Calculated properties

* TaNiAl (space group Imma): r2SCAN bare intraband plasma frequency ħω_p 3.28 eV, minimum principal-axis bare plasma energy ħω_p,min 3.11 eV, lowest plasmon energy ħω_pl 20.03 eV, quasi-static Q_LSPR (−ε_1/ε_2) at 633 nm 0.10, solar absorptance of an opaque sample 42 %, T_lum (film thickness 10 nm) 24 %
* Mg2Hg2TeSe3 (space group Cm): r2SCANh (remark: doubtful: it includes the strain energy of another functional's geometry) energy of mixing ΔE_mix (reference states: MgHgSe2 and MgHgTe2, both in space group Cm) 11.60 meV atom⁻¹
* Zn2P3Cl (space group C2/c): r2SCAN with spin–orbit coupling r2SCAN gap with SOC 1.95 eV
* MgIn6Bi (space group C2/m): r2SCAN (remark: metallic, and in good metals electrons carry most of the heat) bulk-to-shear modulus ratio 3.56, longitudinal sound velocity 2.76 km s⁻¹, shear-wave speed c_s 1.25 km s⁻¹, average sound velocity 1.41 km s⁻¹, Debye temperature T_D 137 K, κ_L,min 0.31 W/mK
* Sr6Ag2Al (space group Fmmm): r2SCAN ε′(633 nm) -9.6, absorptive part ε_2 of the complex permittivity for 633 nm light 7.7
* Gd2BiO2 (space group I4/mmm): r2SCAN+rVV10 shear modulus 37 GPa, Young modulus 96 GPa
* La3RhPdPtSn3 (space group P-6): r2SCAN ħω_p 2.69 eV, root mean square (RMS) electron velocity on the Fermi surface 4.67 ×10⁵ m/s, bulk resistivity × electron mean free path 33.2 ×10⁻¹⁶ Ω m², lowest plasma frequency ω_p 2.30 eV, maximum plasma frequency 3.33 eV, ρλ product along the best axis 21.6 ×10⁻¹⁶ Ω m²
* Ba2Ce3O8 (space group C2/m): r2SCAN average QTAIM charge of Ba 1.61 e, average QTAIM charge of Ce 2.31 e, average QTAIM charge of O -1.27 e